## tetragonal Sc₃Cu₄ in I4/mmm, tetragonal
MACE-MPA-0 (machine-learned potential) results
elastic stiffness coefficient c44: 51.49 GPa
VRH Poisson's ratio: 0.281
longitudinal sound velocity vl (polycrystalline): 4.892 km/s
vt (polycrystal): 2.698 km/s
elastic Debye temperature θD: 351.4 K

## triclinic C₁₄H₁₀ClN₃O₄ in P-1, triclinic
r2SCAN+rVV10 results
number of 2p electrons per carbon atom in filled states: 2.6
occupied C 2p band center relative to the valence band maximum: -5.39 eV
number of 1s electrons per hydrogen atom in filled states: 0.6
occupied H 1s band center relative to the valence band maximum: -6.64 eV
number of 2p electrons per oxygen atom in filled states: 4.5
occupied O 2p band center relative to the valence band maximum: -4.01 eV

## monoclinic PbMgHg₂F₈ in P2/m, monoclinic
r²SCAN results
energy above the ground-state hull: 65 meV per atom
energy of cohesion: 3.38 eV per atom
ρ_calc: 7.49 g/cm^3
ΔEf with SOC: -2.302 eV per atom

## monoclinic RhF₄ in P2₁/c, monoclinic
HSE results
calculated Eg: 1.8 eV

## monoclinic Tl₂CO₃ in C2/m, monoclinic
GW (G0W0 from r2SCAN) results
calculated Eg: 4.5 eV

## orthorhombic Ti₃Al₅ in Pmmm, orthorhombic
r²SCAN results
ρ_calc: 3.65 g/cm^3
formation energy ΔEcp relative to the most competing phases: 14 meV per atom
energy of cohesion: 4.45 eV per atom
DOS at the Fermi level: 0.52 per eV per atom

## trigonal TlCaBiCl₆ in P-31c, trigonal
r2SCAN shifted to the HSE06 gap + SOC results
photon energy hν at the 1 per micron onset of direct absorption: 3.24 eV
calculated offset of the absorption onset above the band gap: 0.02 eV
photon energy hν at the 10 per micron onset of direct absorption: 3.67 eV
direct absorption coefficient at 589 nm: 0.00 per μm
ideal solar cell efficiency for a 0.5 μm thick absorber with direct absorption only: 2.5 %

## tetragonal Pa₂RhC₂ in I4/mmm, tetragonal
r²SCAN results
formation energy from the elements: -0.7 eV per atom

## monoclinic Ba₂AuIn₃ in Cm, monoclinic
r²SCAN results
volume: 31 Å³ per atom

## trigonal TlHoGeCl₆ in P312, trigonal
r2SCAN+rVV10 results
energy separation ΔE to the next valence band: 1.13 eV

## monoclinic Rb₃SrCe₂O₆ in C2/m, monoclinic
HSE results
calculated Eg: 0.6 eV

## tetragonal TbFe₂B₂ in I4/mmm, tetragonal
r²SCAN results
width of the hyperbolic frequency range: 0.00 eV
mean interband ε″ (800–2500 nm): 31

## orthorhombic YCoSn in Pnma, orthorhombic
r²SCAN results
formation energy from the elements: -0.5 eV per atom

## monoclinic Ba₆Bi₃Sb in P2₁/c, monoclinic
r2SCAN+rVV10 results
formation energy from the elements: -1.1 eV per atom

## monoclinic Rb₂CdPuS₄ in P2/m, monoclinic
r2SCAN+rVV10 results
electron density-of-states effective mass: 3.8 m_e
effective density of states in the conduction band at 300 K: 1.8e+20 cm^-3
ΔE to next CB (same spin): 0.02 eV
E_CBM(opposite spin) − E_CBM: 1.30 eV
mh: 0.98 m_e
hole density-of-states effective mass: 1.9 m_e

## amorphous 57SnO₂-26.6In₂O₃-16.5ZnO (mol%)
r2SCAN+rVV10 results
remark: a learned potential made the glass; this method failed its lab check; its conductivities tend to be low
thermal conductivity (Allen-Feldman, 600 K): 0.932 W m⁻¹ K⁻¹